Simulation summary

formula & symmetry & method & result \\
\hline
Cd$_{3}$ZnTeSe$_{3}$ & No. 160 & PBEsol & conventional cell volume (hexagonal axes) 665.8 Å³; number of formula units Z 3; volume per atom 27.74 Å³ \\
CaCoS2O8 & C2/m & PBEsol & cell volume V 294.0 Å³; number of formula units Z 2 \\
FeSi$_{22}$O$_{48}$P & No. 1 & r²SCAN & cell volume V (72 atoms) 912.2 Å³ \\
FeBSe$_{3}$ & No. 2 & r2SCAN+rVV10 & cell volume 1981 Å³; number of atoms in the cell 80 \\
antifluorite Na$_{2}$S & No. 225 & r²SCAN & conventional cell volume 272.6 Å³; number of formula units Z 4 \\
AuPd$_{3}$H$_{2}$ & No. 65 & r2SCAN+rVV10 & unit cell volume (Z = 2) 133.7 Å³ \\
NiTa$_{4}$Ge & No. 124 & r²SCAN & volume of the conventional unit cell (Z = 2) 193.7 Å³; volume per atom 16.14 Å³ \\
Pb$_{3}$B$_{3}$O$_{10}$N & No. 62 & rVV10 & unit cell volume (68 atoms) 941.1 Å³; volume per atom 13.84 Å³ \\
Hg4S3Se & P-4m2 & MACE-MPA-0 (machine-learned potential) & unit cell volume 224.7 Å³; number of formula units Z 1; volume per atom 28.09 Å³ \\
V$_{2}$Pb$_{3}$SrO$_{8}$ & No. 38 & r²SCAN & unit cell volume 376.4 Å³; number of atoms in the cell 28 \\
CuTiHf & No. 107 & PET-OMat-S (machine-learned potential) & conventional cell volume 102.4 Å³; number of atoms in the cell 6; volume per atom 17.07 Å³ \\
CuMn2WN4 & I-4 & r²SCAN & unit-cell volume (16 atoms) 191.5 Å³; volume per atom 11.97 Å³ \\
Mo$_{2}$O$_{2}$BrCl$_{7}$ & No. 1 & rVV10 & unit cell volume (12 atoms) 280.6 Å³; volume per atom 23.38 Å³ \\
AgPCO & No. 11 & HSE06+D3 & unit cell volume (8 atoms) 167.1 Å³ \\
Cu$_{6}$LuO$_{8}$I & No. 225 & r²SCAN & unit cell volume (64 atoms) 779.5 Å³ \\
Mo$_{4}$Ta & No. 87 & LDA & volume of the unit cell 155.0 Å³; number of atoms in the cell 10 \\